{"formula": "AgAu6In", "sg": "Amm2", "xc": "r²SCAN", "Ag 4d PDOS at EF (states/eV/Ag atom)": 0.053, "Au 5d PDOS at EF (states/eV/Au atom)": 0.088, "In 5s PDOS at EF (states/eV/In atom)": 0.12, "In 5p PDOS at EF (states/eV/In atom)": 0.45}
{"formula": "Na3Mn2NpSe6", "sg": "C2/m", "xc": "r²SCAN", "dNN(Mn–Se) [Å]": 2.64, "dNN(Np–Se) [Å]": 2.80, "dNN(Na–Se) [Å]": 2.93}
{"formula": "Zr4AlC2", "sg": "Cmcm", "xc": "r²SCAN", "elongation of the equilibrium crystal shape": 1.02, "equilibrium morphology flatness": 1.022, "dominant facet family's share of the equilibrium crystal shape (ECS) area [%]": 41, "mean specific surface energy of the Wulff polyhedron [J/m²]": 1.93, "E_form (5 nm NP) [eV per atom]": -0.466, "particle sphericity from the Wulff construction": 0.91}
{"formula": "La2Rh4SnSb3", "sg": "P-4m2", "xc": "r²SCAN", "remark": "metallic, and in good metals electrons carry most of the heat", "K/μ": 2.99, "speed of sound (longitudinal) [km/s]": 4.46, "vt [km/s]": 2.14, "average elastic wave velocity vm [km/s]": 2.41, "Debye temperature [K]": 257, "minimum phonon thermal conductivity [W/(m·K)]": 0.62}
{"formula": "ScMgZrPd", "sg": "P4mm", "xc": "r²SCAN", "EFG tensor eigenvalue Vzz for Sc [×10²¹ V/m²]": 1.02, "Sc-site field-gradient asymmetry parameter": 0.00, "magnitude of CQ(Sc) [MHz]": 5.43, "highest zero-field quadrupole resonance frequency of the Sc nuclei [MHz]": 1.16, "EFG tensor eigenvalue Vzz for Mg [×10²¹ V/m²]": -0.11, "Mg-site field-gradient asymmetry parameter": 0.00}
{"formula": "Ba2AuCu", "sg": "R3m", "case": "+2.4% uniaxial strain along [1-100]", "xc": "HSEsol", "V/N [A^3/atom]": 37.7}
{"formula": "cubic perovskite RbCaF3 (100) on top of cubic AgSbF6 (100)", "xc": "r2SCAN+rVV10 with HSE06 band edges", "Ev(RbCaF3) - Ev(AgSbF6) [eV]": -1.12, "Ec(RbCaF3) - Ec(AgSbF6) [eV]": 4.26}
{"formula": "Cs2Au5In8", "sg": "P-3m1", "xc": "r²SCAN", "heat of formation [eV per atom]": -0.29}
{"formula": "Sc3TiFe8", "sg": "R3m", "xc": "r²SCAN", "EFG tensor eigenvalue Vzz for Ti [×10²¹ V/m²]": -0.24, "Ti-site field-gradient asymmetry parameter": 0.00, "magnitude of CQ(Ti) [MHz]": 1.45, "highest zero-field quadrupole resonance frequency of the Ti nuclei [MHz]": 0.311}
{"formula": "BiAsSe3", "sg": "P21/m", "xc": "HSE06+SOC", "intrinsic Seebeck coefficient along the direction of highest electrical conductivity at 300 K [uV/K]": -171, "Seebeck coefficient S of the undoped material at 300 K along the axis of second-highest conductivity [uV/K]": 226, "Seebeck coefficient S of the undoped material at 600 K along the axis of second-highest conductivity [uV/K]": 209, "Seebeck coefficient S of the undoped material at 900 K along the axis of second-highest conductivity [uV/K]": 142}
{"formula": "Cu2Au2Si", "sg": "Fmm2", "xc": "r²SCAN", "Cu 3d orbital occupancy per atom": 9.8, "normalized first moment of the occupied Cu 3d projected density of states about EF [eV]": -2.99, "Au 5d orbital occupancy per atom": 9.7, "normalized first moment of the occupied Au 5d projected density of states about EF [eV]": -5.06, "Si 3p orbital occupancy per atom": 3.5, "normalized first moment of the occupied Si 3p projected density of states about EF [eV]": -4.27}
{"formula": "W2FeB2", "sg": "P4/mbm", "case": "+1% uniaxial strain along [001]", "xc": "mBEEF", "magnetization M [μB per atom]": 0.40}
{"formula": "Zn2Mg2SeTe3", "sg": "R3m", "case": "+1% uniaxial strain along [11-20]", "xc": "HSE06", "remark": "without LO-TO splitting", "ω_max(Γ) [1/cm]": 289}
{"formula": "CaBi3", "sg": "P-1", "xc": "r2SCAN+rVV10", "R at λ = 450 nm [%]": 59, "R at λ = 550 nm [%]": 62, "R at λ = 633 nm [%]": 62, "R at λ = 650 nm [%]": 62}
{"formula": "CoPt2", "sg": "Immm", "xc": "HSE06", "heat of formation [eV per atom]": -0.37}
{"formula": "CaB5O7F3", "sg": "Cmc21", "xc": "r²SCAN", "remark": "without LO-TO splitting", "ω_max(Γ) [1/cm]": 1467}
{"formula": "Ti3Zn2Ga2", "sg": "Cmmm", "xc": "r²SCAN", "average QTAIM atomic volume of Ti [Å^3]": 12.0, "average QTAIM atomic volume of Zn [Å^3]": 15.9, "average QTAIM atomic volume of Ga [Å^3]": 19.4}
{"formula": "HfPdZn2", "sg": "F-43m", "xc": "r²SCAN", "wavelength at the reflectance minimum [nm]": 420, "dip reflectivity R_dip [%]": 37}
{"formula": "Ag4Cd2SnGeS8", "sg": "Pm", "case": "at 3 GPa", "xc": "SCAN", "effective mass of electrons [mₑ]": 0.15}
{"formula": "KNOF2", "sg": "Pnma", "xc": "r2SCAN shifted to the HSE06 gap", "direct absorption edge (α = 1 μm⁻¹) [eV]": 5.14, "calculated onset energy in excess of the band gap Eg [eV]": 0.04, "direct absorption edge (α = 10 μm⁻¹) [eV]": 5.17, "direct absorption coefficient at 589 nm [per μm]": 0.00, "η_max of an ideal 0.5 μm thick solar cell (direct transitions only) [%]": 0.0}
{"formula": "FeSnF4", "sg": "C2/c", "xc": "r2SCAN+U", "EFG tensor eigenvalue Vzz for Fe [×10²¹ V/m²]": 14.8, "Fe-site field-gradient asymmetry parameter": 0.47, "EFG tensor eigenvalue Vzz for Sn [×10²¹ V/m²]": -17.1, "Sn-site field-gradient asymmetry parameter": 0.30}
{"formula": "Gd2Co12P7", "sg": "P-6", "xc": "r²SCAN", "density of electronic states at εF [per eV per atom]": 0.33}
{"formula": "NiCuIn4", "sg": "I4/mcm", "xc": "r²SCAN", "σ_abs/V for a small spherical nanoparticle in water at λ = 400–700 nm [μm²/μm³]": 11, "σ_abs/V for a small spherical nanoparticle in water at λ = 700–1350 nm [μm²/μm³]": 3.6}
{"formula": "Na5GaGe2", "sg": "P21/m", "case": "(001) facet", "xc": "r²SCAN", "surface ionization energy [eV]": 2.67}
{"formula": "AgHfSb", "sg": "P4/nmm", "xc": "PET-OMat-S (machine-learned potential)", "remark": "doubtful: it relaxed to a cell whose proportions differ from the given one's by over 8%", "lowest zone-center optical phonon frequency (negative if imaginary) [1/cm]": 60.82}
{"formula": "Sr5H(PO4)3", "sg": "P63/m", "xc": "r2SCAN shifted to the HSE06 gap", "direct absorption edge (α = 1 μm⁻¹) [eV]": 5.80, "calculated onset energy in excess of the band gap Eg [eV]": 0.06, "direct absorption edge (α = 10 μm⁻¹) [eV]": 5.80, "direct absorption coefficient at 589 nm [per μm]": 0.00, "η_max of an ideal 0.5 μm thick solar cell (direct transitions only) [%]": 0.0}
{"formula": "GaAl3P4", "sg": "P-43m", "case": "Cd on Ga's site", "xc": "r2SCAN, against HSE06's band edges", "donor level below the CBM [eV]": 2.15, "defect acceptor level above the valence band edge [eV]": 0.24, "trap depth of the deepest defect level, relative to the nearest band edge [eV]": 0.24}
{"formula": "rutile SnO2", "sg": "P42/mnm", "case": "Mg_i migration, +2 charge state", "xc": "HSE06", "ΔEm ([0 0 1] direction) [eV]": 0.28}
{"formula": "LaMnAsTe", "sg": "Pmmn", "xc": "r2SCAN+rVV10", "maximum on-site magnetic moment [μB]": 4.05, "magnetisation μ0M [T]": 0.00, "energy of the lowest non-ferromagnetic order relative to the ferromagnetic state [meV per magnetic atom]": -347}
{"formula": "rhombohedral TlErS2 (0001) on top of cubic SiC2N4 (100)", "xc": "r2SCAN+rVV10 with HSE06 band edges", "remark": "4f levels left out", "Ev(TlErS2) - Ev(SiC2N4) [eV]": 2.41, "Ec(TlErS2) - Ec(SiC2N4) [eV]": -1.34}
{"formula": "YCoSi", "sg": "Pnma", "xc": "r²SCAN", "magnetization M [μB per atom]": 0.00}
{"formula": "BeGeN2", "sg": "I-42d", "case": "Sb_Ge", "xc": "r2SCAN with HSE06 band edges", "remark": "further charges may be stable", "number of unpaired electrons (q = +1)": 0.00, "number of unpaired electrons (q = 0)": 1}